[r2SCAN+rVV10] ScSbSe2 (P21/m): cell volume (Z = 4) = 420.6 Å³, volume per atom = 26.29 Å³
[r²SCAN] Nb3Sb (Pm-3n): cell volume (Z = 2) = 147.1 Å³
[r2SCAN+SOC] MoN4Ti3 (Pmmm): cell volume (Z = 1) = 76.92 Å³
[LDA] AlBe2Hf2Sb (P-6m2): cell volume (6 atoms) = 93.86 Å³, volume per atom = 15.64 Å³
[r²SCAN] B1 BaO: cell volume = 174.1 Å³, number of formula units Z = 4
[GGA-PBEsol] MgO6V2 (C2/m): cell volume = 237.0 Å³, number of formula units Z = 2
[LDA] Ge2La (P6/mmm): cell volume = 68.05 Å³, number of atoms in the cell = 3
[GGA-PBEsol] Cs2Ge5La3Se7Th3 (P1): cell volume (20 atoms) = 618.2 Å³
[r2SCAN+rVV10] CoNiSn4 (R-3m): cell volume (hexagonal axes) = 348.3 Å³, number of atoms in the cell = 18
[PET-OMat-S (machine-learned potential)] In2STe2 (Cc): cell volume = 710.6 Å³, number of formula units Z = 4
[MACE-MPA-0 (machine-learned potential)] Au2SbTe (R-3m): cell volume (hexagonal axes) = 291.9 Å³, number of atoms in the cell = 12, volume per atom = 24.32 Å³
[OFR2] Bi4Sb3Se (Pm): cell volume (8 atoms) = 245.3 Å³, volume per atom = 30.67 Å³